First-principles data

Q: What does DFT-PBE give for polar orthorhombic HfO$_{2}$ (Pca2$_{1}$)?
A: The volume of the conventional unit cell is 136.9 Å³ and the number of atoms in the cell is 12.